DFT results

[r2SCAN+rVV10] Sr2Mg2CuAs3 (P63/mmc): conventional cell volume (16 atoms) = 378.1 Å³, volume per atom = 23.63 Å³
[r2SCAN+rVV10] strontium thioindate (Pnma): conventional cell volume (Z = 4) = 624.7 Å³, volume per atom = 22.31 Å³
[r2SCAN+U] MnAt2O6 (P21): conventional cell volume = 263.2 Å³, number of formula units Z = 2, volume per atom = 14.62 Å³
[PBEsol] ZrTi3Nb2Sb2 (I4mm): conventional cell volume = 293.4 Å³, number of formula units Z = 2, volume per atom = 18.33 Å³
[r2SCAN] MgHgZn2Se4 (Cm): conventional cell volume = 403.3 Å³, number of formula units Z = 2, volume per atom = 25.21 Å³
[PET-MAD-S 1.6 (machine-learned potential)] polar orthorhombic hafnium(IV) oxide (Pca2₁): conventional cell volume (12 atoms) = 133.7 Å³, volume per atom = 11.14 Å³
[r2SCAN+rVV10] MgAl2Se4 (Fd-3m): conventional cell volume = 1234 Å³, number of formula units Z = 8, volume per atom = 22.04 Å³
[SevenNet-0 (machine-learned potential)] Al3Co (Pm-3m): conventional cell volume (4 atoms) = 55.19 Å³
[rev-vdW-DF2] MgGeO₂ (P4/nmm): conventional cell volume = 107.7 Å³, number of formula units Z = 2
[rMS-RPBEl] ordered W₀.₅Mo₀.₅Ni (P4/mmm): conventional cell volume = 52.02 Å³, number of atoms in the cell = 4
[rVV10] R-Nb2O5 (C2/m): conventional cell volume (14 atoms) = 201.7 Å³, volume per atom = 14.41 Å³
[r2SCAN] AgGaSiS4 (I-4): conventional cell volume (14 atoms) = 310.0 Å³, volume per atom = 22.14 Å³
[LDA] zinc-blende gallium mononitride: conventional cell volume (Z = 4) = 92.04 Å³
[r2SCAN+rVV10] Ba₂MnGa₂O₆ (R3̄m): conventional cell volume (hexagonal axes) = 474.6 Å³, number of atoms in the cell = 33, volume per atom = 14.38 Å³
[r2SCAN] Ca₂AgBiS₄ (Fmm2): conventional cell volume (Z = 4) = 737.0 Å³
[PBEsol] Pt₄Cu₃AgPb₈ (P3̄m1): conventional cell volume = 347.6 Å³, number of formula units Z = 1
[r2SCAN] Ce₂ZrGeN₅ (Cmc2₁): conventional cell volume (Z = 4) = 473.4 Å³
[BEEF-vdW] Au₂Ge₂BiSb (Pm): conventional cell volume = 145.2 Å³, number of atoms in the cell = 6
[r2SCAN] Be₂₇TeS₂₆ (F4̄3m): conventional cell volume (216 atoms) = 3188 Å³
[r2SCAN] Y₃Cu₂Ge₄ (C2/m): conventional cell volume (18 atoms) = 354.2 Å³
[r2SCAN] MnZn (Pm3̄m) (remark: doubtful): conventional cell volume (2 atoms) = 28.84 Å³, volume per atom = 14.42 Å³
[r2SCAN+U] CuVSbO₆ (Pc): conventional cell volume (18 atoms) = 190.8 Å³, volume per atom = 10.60 Å³
[r2SCAN] LaCu₅Al₃ (Cmcm): conventional cell volume = 588.6 Å³, number of atoms in the cell = 36
[r2SCAN+rVV10] BiNi₂Te₃ (P3̄m1): conventional cell volume (Z = 2) = 277.4 Å³, volume per atom = 23.12 Å³
[r2SCAN+D4] copper(I) tetracyanoborate (P4̄3m): conventional cell volume (Z = 1) = 154.8 Å³
[PBEsol] caesium silver bismuth chloride double perovskite: conventional cell volume = 1216 Å³, number of formula units Z = 4
[r2SCAN] BaVF₆ (R3̄): conventional cell volume (hexagonal axes) = 331.2 Å³, number of atoms in the cell = 24
[PET-OMat-S (machine-learned potential)] ordered Ba₁.₅Sr₀.₅GeSe₄ (Pm): conventional cell volume (14 atoms) = 446.4 Å³, volume per atom = 31.89 Å³
[r2SCAN+rVV10] ScTe₃ (Cmcm): conventional cell volume (16 atoms) = 448.0 Å³
[r2SCAN+rVV10] Ac₅SiSe₄ (I4/m): conventional cell volume (20 atoms) = 638.4 Å³
[AM05] BAlN₂ (P4̄m2): conventional cell volume = 32.21 Å³, number of formula units Z = 1
[r2SCAN] LaAg₂AlTe₄ (I4̄2m): conventional cell volume (Z = 2) = 478.7 Å³